barium scandium silicide BaScSi3 in P6/mmm, (0001) face by r²SCAN+rVV10 (remark: perhaps lowered by a distortion) -> surface formation energy 0.86 J/m^2
Ba3Ag2Si2 in C2/m by DFT (r2SCAN) -> Re(ε) at 633 nm 3.1, ε_2 at 633 nm 14
strontium fluoride Sr2F5 in Ibam by DFT (r2SCAN) (remark: the magnetic order is undecided) -> magnetic moment per atom 0.14 μB/atom
LiInSnO4 in Imma by DFT (r2SCAN) -> per-atom electron population of the occupied In(5s) states 0.6, VBM-referenced center of mass of the occupied In 5s partial DOS -4.24 eV, per-atom electron population of the occupied In(5p) states 0.7, VBM-referenced center of mass of the occupied In 5p partial DOS -2.56 eV, per-atom electron population of the occupied Sn(5s) states 0.7, VBM-referenced center of mass of the occupied Sn 5s partial DOS -5.71 eV